Simulation summary

AuCu$_3$Ge$_4$Y$_2$ [P$\bar{4}$m2] / r²SCAN / imaginary dielectric function ε$_2$ (interband only) at 0.5 eV 68 / imaginary dielectric function ε$_2$ (interband only) at 0.75 eV 38 / imaginary dielectric function ε$_2$ (interband only) at 1 eV 28 / imaginary dielectric function ε$_2$ (interband only) at 1.25 eV 21 / imaginary dielectric function ε$_2$ (interband only) at 1.5 eV 21 / imaginary dielectric function ε$_2$ (interband only) at 2 eV 20
AlAuNiZr [P6$_3$mc] / r²SCAN / imaginary dielectric function ε$_2$ (interband only) at 3 eV 17 / imaginary dielectric function ε$_2$ (interband only) at 5 eV 10
Cu$_2$GaS$_3$ [Imm2] / r²SCAN / imaginary dielectric function ε$_2$ (interband only) at 0.5 eV 23 / imaginary dielectric function ε$_2$ (interband only) at 0.75 eV 8.8 / imaginary dielectric function ε$_2$ (interband only) at 1 eV 2.9 / imaginary dielectric function ε$_2$ (interband only) at 1.25 eV 1.0 / imaginary dielectric function ε$_2$ (interband only) at 1.5 eV 0.72 / imaginary dielectric function ε$_2$ (interband only) at 2 eV 0.46
AsCoPd$_5$ [P4/mmm] / r²SCAN / imaginary dielectric function ε$_2$ (interband only) at 0.5 eV 34 / imaginary dielectric function ε$_2$ (interband only) at 0.75 eV 34 / imaginary dielectric function ε$_2$ (interband only) at 1 eV 37 / imaginary dielectric function ε$_2$ (interband only) at 1.25 eV 41 / imaginary dielectric function ε$_2$ (interband only) at 1.5 eV 32 / imaginary dielectric function ε$_2$ (interband only) at 2 eV 25
Ce2Rh3Be [R-3m] / r²SCAN / imaginary dielectric function ε$_2$ (interband only) at 3 eV 22 / imaginary dielectric function ε$_2$ (interband only) at 5 eV 9.2
Cu$_2$InZn [P4/mmm] / r²SCAN / imaginary dielectric function ε$_2$ (interband only) at 3 eV 11 / imaginary dielectric function ε$_2$ (interband only) at 5 eV 6.3
C$_4$Ta$_2$Ti$_3$ [C2/m] / r²SCAN / imaginary dielectric function ε$_2$ (interband only) at 0.5 eV 48 / imaginary dielectric function ε$_2$ (interband only) at 0.75 eV 31 / imaginary dielectric function ε$_2$ (interband only) at 1 eV 28 / imaginary dielectric function ε$_2$ (interband only) at 1.25 eV 23 / imaginary dielectric function ε$_2$ (interband only) at 1.5 eV 20 / imaginary dielectric function ε$_2$ (interband only) at 2 eV 21
CoRuSc$_6$ [I4/mmm] / r²SCAN / imaginary dielectric function ε$_2$ (interband only) at 0.5 eV 47 / imaginary dielectric function ε$_2$ (interband only) at 0.75 eV 32 / imaginary dielectric function ε$_2$ (interband only) at 1 eV 30 / imaginary dielectric function ε$_2$ (interband only) at 1.25 eV 22 / imaginary dielectric function ε$_2$ (interband only) at 1.5 eV 16 / imaginary dielectric function ε$_2$ (interband only) at 2 eV 16
GePd$_5$Sc$_6$ [Immm] / r²SCAN / imaginary dielectric function ε$_2$ (interband only) at 3 eV 6.2 / imaginary dielectric function ε$_2$ (interband only) at 5 eV 14
LaCuAu4In2 [R-3m] / r²SCAN / imaginary dielectric function ε$_2$ (interband only) at 0.5 eV 58 / imaginary dielectric function ε$_2$ (interband only) at 0.75 eV 45 / imaginary dielectric function ε$_2$ (interband only) at 1 eV 48 / imaginary dielectric function ε$_2$ (interband only) at 1.25 eV 33 / imaginary dielectric function ε$_2$ (interband only) at 1.5 eV 29 / imaginary dielectric function ε$_2$ (interband only) at 2 eV 17
Ge$_2$Sr [R$\bar{3}$m] / r²SCAN / imaginary dielectric function ε$_2$ (interband only) at 0.5 eV 0.11 / imaginary dielectric function ε$_2$ (interband only) at 0.75 eV 1.3 / imaginary dielectric function ε$_2$ (interband only) at 1 eV 3.0 / imaginary dielectric function ε$_2$ (interband only) at 1.25 eV 4.5 / imaginary dielectric function ε$_2$ (interband only) at 1.5 eV 7.9 / imaginary dielectric function ε$_2$ (interband only) at 2 eV 12
Al$_5$Mo [R$\bar{3}$c] / r²SCAN / imaginary dielectric function ε$_2$ (interband only) at 0.5 eV 5.6 / imaginary dielectric function ε$_2$ (interband only) at 0.75 eV 6.8 / imaginary dielectric function ε$_2$ (interband only) at 1 eV 25 / imaginary dielectric function ε$_2$ (interband only) at 1.25 eV 23 / imaginary dielectric function ε$_2$ (interband only) at 1.5 eV 30 / imaginary dielectric function ε$_2$ (interband only) at 2 eV 27
Ir$_3$Rh$_3$Ti$_2$ [Pmmm] / r²SCAN / imaginary dielectric function ε$_2$ (interband only) at 0.5 eV 43 / imaginary dielectric function ε$_2$ (interband only) at 0.75 eV 32 / imaginary dielectric function ε$_2$ (interband only) at 1 eV 44 / imaginary dielectric function ε$_2$ (interband only) at 1.25 eV 44 / imaginary dielectric function ε$_2$ (interband only) at 1.5 eV 28 / imaginary dielectric function ε$_2$ (interband only) at 2 eV 43
B$_2$Nb$_2$Ru [Immm] / r²SCAN / imaginary dielectric function ε$_2$ (interband only) at 3 eV 17 / imaginary dielectric function ε$_2$ (interband only) at 5 eV 11
B$_6$Mg$_2$Ru [Pbam] / r²SCAN / imaginary dielectric function ε$_2$ (interband only) at 3 eV 11 / imaginary dielectric function ε$_2$ (interband only) at 5 eV 8.9
In$_2$NSc$_6$ [Fm$\bar{3}$m] / r²SCAN / imaginary dielectric function ε$_2$ (interband only) at 3 eV 10 / imaginary dielectric function ε$_2$ (interband only) at 5 eV 12
Ag$_3$InMg$_2$ [C2/c] / r²SCAN / imaginary dielectric function ε$_2$ (interband only) at 3 eV 7.4 / imaginary dielectric function ε$_2$ (interband only) at 5 eV 2.1
AgAu$_4$In [C2/m] / r²SCAN / imaginary dielectric function ε$_2$ (interband only) at 0.5 eV 98 / imaginary dielectric function ε$_2$ (interband only) at 0.75 eV 37 / imaginary dielectric function ε$_2$ (interband only) at 1 eV 20 / imaginary dielectric function ε$_2$ (interband only) at 1.25 eV 11 / imaginary dielectric function ε$_2$ (interband only) at 1.5 eV 8.1 / imaginary dielectric function ε$_2$ (interband only) at 2 eV 7.5
Ag$_3$AuCa [I4mm] / r²SCAN / imaginary dielectric function ε$_2$ (interband only) at 3 eV 4.0 / imaginary dielectric function ε$_2$ (interband only) at 5 eV 4.5
Ge$_4$La$_2$PdPt$_3$ [P$\bar{4}$m2] / r²SCAN / imaginary dielectric function ε$_2$ (interband only) at 3 eV 7.8 / imaginary dielectric function ε$_2$ (interband only) at 5 eV 8.1
TiMnCu4In2 [P4/mmm] / r²SCAN / imaginary dielectric function ε$_2$ (interband only) at 3 eV 13 / imaginary dielectric function ε$_2$ (interband only) at 5 eV 9.1
MnZn$_2$ [I4$_1$/amd] / r²SCAN / imaginary dielectric function ε$_2$ (interband only) at 0.5 eV 73 / imaginary dielectric function ε$_2$ (interband only) at 0.75 eV 50 / imaginary dielectric function ε$_2$ (interband only) at 1 eV 35 / imaginary dielectric function ε$_2$ (interband only) at 1.25 eV 30 / imaginary dielectric function ε$_2$ (interband only) at 1.5 eV 31 / imaginary dielectric function ε$_2$ (interband only) at 2 eV 22
Zr2RhZn [Amm2] / r²SCAN / imaginary dielectric function ε$_2$ (interband only) at 3 eV 16 / imaginary dielectric function ε$_2$ (interband only) at 5 eV 7.8
MoPd14Cu [P4/mmm] / r²SCAN / imaginary dielectric function ε$_2$ (interband only) at 3 eV 13 / imaginary dielectric function ε$_2$ (interband only) at 5 eV 5.2